We ran HSE06+SOC on holes in LaY7O12 (C2/c) and found that its peak relaxation-time-normalized power factor at room temperature is 13 ×10¹⁰ W/(m K² s), its peak relaxation-time-normalized power factor at 600 K is 16 ×10¹⁰ W/(m K² s) and its peak relaxation-time-normalized power factor at 900 K is 17 ×10¹⁰ W/(m K² s).
When n-type conduction in 2H-silicon carbide (P6₃mc, hexagonal) is calculated with r2SCAN+SOC, the peak relaxation-time-normalized power factor at room temperature is 5.2 ×10¹⁰ W/(m K² s), the peak relaxation-time-normalized power factor at 600 K is 15 ×10¹⁰ W/(m K² s) and the peak relaxation-time-normalized power factor at 900 K is 45 ×10¹⁰ W/(m K² s).
When electrons in C14H26N2O12Zn (P-1) is calculated with r2SCAN+SOC (remark: The electrons are so heavy that they may hop rather than move in bands, which the calculation assumes), the peak relaxation-time-normalized power factor at room temperature is 6.7 ×10¹⁰ W/(m K² s), the peak relaxation-time-normalized power factor at 600 K is 7.6 ×10¹⁰ W/(m K² s) and the peak relaxation-time-normalized power factor at 900 K is 6.8 ×10¹⁰ W/(m K² s).
We ran r2SCAN+SOC on n-type conduction in BiIn₂GaS₆ (P2₁/m, monoclinic) and found that its peak relaxation-time-normalized power factor at room temperature is 5.7 ×10¹⁰ W/(m K² s), its peak relaxation-time-normalized power factor at 600 K is 12 ×10¹⁰ W/(m K² s) and its peak relaxation-time-normalized power factor at 900 K is 18 ×10¹⁰ W/(m K² s).